DFT results

| Compound | Space group | Functional | Remark | Result |
|---|---|---|---|---|
| rocksalt magnesium sulfide | Fm-3m, No. 225 | PBEsol+D3(BJ) | - | unit cell volume (8 atoms) 133.8 Å³ |
| HgMn3S2Se2 | R3m, No. 160 | SevenNet-0 (machine-learned potential) | - | unit cell volume (hexagonal axes) 611.7 Å³; number of atoms in the cell 24 |
| In3P2As | P63mc | HSE | - | unit cell volume 318.7 Å³; number of atoms in the cell 12; volume per atom 26.56 Å³ |
| AuCuSr4Sb2 | P4/mmm, No. 123 | PBEsol+D3(BJ) | - | unit cell volume 220.2 Å³; number of formula units Z 1 |
| MoTaC2 | P-6m2, No. 187 | AM05 | - | unit cell volume 42.60 Å³; number of atoms in the cell 4 |
| Sn2Li2TlCsS4 | Cm, No. 8 | GGA-PBEsol | - | unit cell volume 520.2 Å³; number of formula units Z 2; volume per atom 26.01 Å³ |
| RuPb2 | I4/mcm | r2SCAN+rVV10 | - | unit cell volume 257.3 Å³; number of formula units Z 4 |
| Mg3MnSe2Te2 | R3m | TM | not the ground state | unit cell volume (hexagonal axes) 691.9 Å³; number of atoms in the cell 24 |
| Au4Y3Ge4 | Immm, No. 71 | r²SCAN | - | unit cell volume 455.6 Å³; number of formula units Z 2 |
| Ag2PbSe2 | P-3m1, No. 164 | GGA-PBEsol | - | unit cell volume (5 atoms) 118.0 Å³; volume per atom 23.61 Å³ |
| YCl | P63/mmc | r²SCAN | - | unit cell volume (Z = 2) 88.72 Å³; volume per atom 22.18 Å³ |
| gallium phosphide | - | GGA-PBE | - | unit cell volume 166.7 Å³; number of atoms in the cell 8; volume per atom 20.84 Å³ |